Calculated properties

Ca₂BiTaO₆ (Cmc2₁) (at 300 K) was studied in DFT-r2SCAN, where its frequency at 50% cumulative lattice thermal conductivity equals 40 cm^-1 and its frequency at 90% cumulative lattice thermal conductivity equals 353 cm^-1.
Within DFT-r2SCAN, Sr2Hf3O8 (C2/m) (at 600 K) is found to have a frequency at 50% cumulative lattice thermal conductivity of 48 cm^-1 and a frequency at 90% cumulative lattice thermal conductivity of 145 cm^-1.
InAl₃(BO₃)₄ (R32) (at 600 K) was studied in DFT-r2SCAN, where its frequency at 50% cumulative lattice thermal conductivity equals 101 cm^-1 and its frequency at 90% cumulative lattice thermal conductivity equals 370 cm^-1.
SrCdOS (P6₃mc) (at 300 K) was studied in DFT-r2SCAN, where its frequency at 50% cumulative lattice thermal conductivity equals 51 cm^-1 and its frequency at 90% cumulative lattice thermal conductivity equals 144 cm^-1.
La₃AuGeSe₇ (P6₃) (at 300 K) was studied in r2SCAN+rVV10, where its frequency at 50% cumulative lattice thermal conductivity equals 30 cm^-1 and its frequency at 90% cumulative lattice thermal conductivity equals 77 cm^-1.
CaSbAsO₆ (P3̄1c) (at 300 K) was studied in DFT-r2SCAN, where its frequency at 50% cumulative lattice thermal conductivity equals 85 cm^-1 and its frequency at 90% cumulative lattice thermal conductivity equals 190 cm^-1.